| Crystal | Space group | Functional | ΔH$_f$ [eV atom⁻¹] |
|---|---|---|---|
| ZnPt$_2$Sc$_3$ | P$\bar{3}$m1 | DFT (r2SCAN) | -1.0 |
| K$_3$Al$_2$As$_3$O$_{12}$ | Pna2$_1$ | DFT (r2SCAN) | -2.1 |
| Mg$_5$SiP$_2$ | Pmmn | r2SCAN+rVV10 | -0.6 |
| VCu$_2$RbS$_4$ | Ama2 | BEEF-vdW | -0.9 |